DFT results

We ran r²SCAN on tetragonal AgMn2InS4 (space group I-42m) and found that its E_f is -0.84 eV/atom. When triclinic C20H28S4 (space group P-1) is calculated with r²SCAN+rVV10, the E_f is -0.06 eV/atom. We ran HSE06 on triclinic Ag2HgSiTe3Se (space group P1) and found that its computed minimum direct band gap is 1.58 eV. We ran r²SCAN on tetragonal Ba2AgGa3Al4 (space group P-4m2) and found that its worst-axis resistivity scaling figure of merit ρ_0 × λ is 49.6 ×10⁻¹⁶ Ω m².